Computed values

[PET-OMat-S (machine-learned potential)] C4H12Cl2CoN20 [P4nc], at 8 GPa: wavenumber of the lowest-lying optical phonon at the Brillouin zone centre (negative if imaginary) = 88.56 1/cm
[r²SCAN+D3(BJ)] 3R-GaSe, under uniaxial strain of -2% in the [1-100] direction: wavenumber of the lowest-lying optical phonon at the Brillouin zone centre (negative if imaginary) = 58.83 1/cm
[HSE06+D3(BJ)] MgBiSbF12 [P1], -1.5% biaxial strain in the (001) plane: wavenumber of the lowest-lying optical phonon at the Brillouin zone centre (negative if imaginary) = 69.28 1/cm
[PBEsol] HfRuIrAl [F-43m, cubic]: wavenumber of the lowest-lying optical phonon at the Brillouin zone centre (negative if imaginary) = 173.8 1/cm
[PET-MAD-S 1.6 (machine-learned potential)] Ga3AlBAs5 [Imm2, orthorhombic]: wavenumber of the lowest-lying optical phonon at the Brillouin zone centre (negative if imaginary) = 67.13 1/cm, mean phonon thermal conductivity κph at a temperature of 300 K = 25.36 W/(m·K), orientation-averaged phonon thermal conductivity at 300 K for isotopically pure material = 25.83 W/(m·K)
[PBEsol] CdHg4Te5 [I-4m2, tetragonal]: wavenumber of the lowest-lying optical phonon at the Brillouin zone centre (negative if imaginary) = 19.58 1/cm
[PBEsol] La2Ni8PtSi [Immm, orthorhombic]: wavenumber of the lowest-lying optical phonon at the Brillouin zone centre (negative if imaginary) = 66.12 1/cm
[PBEsol] BaSrMo2O8 [Pm, monoclinic], ε_biax = +1.6% in the (100) plane: wavenumber of the lowest-lying optical phonon at the Brillouin zone centre (negative if imaginary) = 38.90 1/cm
[r2SCAN] InGaAlN3 [P6_3mc, hexagonal]: wavenumber of the lowest-lying optical phonon at the Brillouin zone centre (negative if imaginary) = 56.77 1/cm, mean phonon thermal conductivity κph at a temperature of 300 K = 72.50 W/(m·K), lattice thermal conductivity perpendicular to the c axis at 300 K = 86.31 W/(m·K), orientation-averaged phonon thermal conductivity at 300 K for isotopically pure material = 74.45 W/(m·K)
[PBEsol] TiNbCN [R-3m]: wavenumber of the lowest-lying optical phonon at the Brillouin zone centre (negative if imaginary) = 138.3 1/cm, phonon-limited basal-plane resistivity at 300 K = 20.20 μΩ cm, ρph(300 K) along c = 39.02 μΩ cm, e-ph coupling constant = 0.656, electronic MFP λe (T = 300 K) = 4.582 nm
[PBEsol] Ca2ZnAl3 [R-3m, rhombohedral]: wavenumber of the lowest-lying optical phonon at the Brillouin zone centre (negative if imaginary) = 118.1 1/cm, phonon-limited basal-plane resistivity at 300 K = 12.04 μΩ cm, ρph(300 K) along c = 14.84 μΩ cm, e-ph coupling constant = 0.408, electronic MFP λe (T = 300 K) = 8.538 nm
[PBEsol] LaCo2Ga2B [P4/mmm, tetragonal], +1.12% [100]/[001] shear strain: wavenumber of the lowest-lying optical phonon at the Brillouin zone centre (negative if imaginary) = 111.7 1/cm
[r2SCAN] SnGe6C [P3m1, trigonal], under uniaxial strain of +0.75% in the [0001] direction: wavenumber of the lowest-lying optical phonon at the Brillouin zone centre (negative if imaginary) = 45.70 1/cm
[r2SCAN] CaO3 [Aea2], +1.5% biaxial strain in the (001) plane: wavenumber of the lowest-lying optical phonon at the Brillouin zone centre (negative if imaginary) = 86.63 1/cm, ε∞ (isotropic average) = 2.986, long-wavelength refractive index n∞ averaged over polarisation directions = 1.728
[rigid-ion Morse (force field)] Li2SnO3 [Cmmm, orthorhombic], under uniaxial strain of +2.4% in the [100] direction: wavenumber of the lowest-lying optical phonon at the Brillouin zone centre (negative if imaginary) = 202.1 1/cm
[HSE06] Nb5V [Cmmm, orthorhombic]: wavenumber of the lowest-lying optical phonon at the Brillouin zone centre (negative if imaginary) = 103.0 1/cm
[r2SCAN] KBa2AgBr6 [R3]: wavenumber of the lowest-lying optical phonon at the Brillouin zone centre (negative if imaginary) = 38.22 1/cm, ε∞ (isotropic average) = 2.940, long-wavelength refractive index n∞ averaged over polarisation directions = 1.715, birefringence n∥ − n⊥ relative to the optic axis = -0.015
[r2SCAN] AlGaP2O8 [C2, monoclinic]: wavenumber of the lowest-lying optical phonon at the Brillouin zone centre (negative if imaginary) = 57.26 1/cm
[HISS] AgSbF6 [R-3, rhombohedral], at 6 gigapascals: wavenumber of the lowest-lying optical phonon at the Brillouin zone centre (negative if imaginary) = 88.07 1/cm
[PET-MAD-S 1.6+D3(BJ) (machine-learned potential)] YAgSe2 [P3m1, trigonal]: wavenumber of the lowest-lying optical phonon at the Brillouin zone centre (negative if imaginary) = 59.16 1/cm
[GFN1-xTB (tight binding)] Ga6P2As3Sb [P-4m2, tetragonal]: wavenumber of the lowest-lying optical phonon at the Brillouin zone centre (negative if imaginary) = 31.09 1/cm
[LDA] MoSi2-type Au2Al [I4/mmm, tetragonal], ε_biax = -1% in the (001) plane: wavenumber of the lowest-lying optical phonon at the Brillouin zone centre (negative if imaginary) = 102.7 1/cm
[r²SCAN+rVV10] MnS2 [R-3m, rhombohedral]: wavenumber of the lowest-lying optical phonon at the Brillouin zone centre (negative if imaginary) = 262.2 1/cm
[PBE0] M-YTaO4: wavenumber of the lowest-lying optical phonon at the Brillouin zone centre (negative if imaginary) = 117.0 1/cm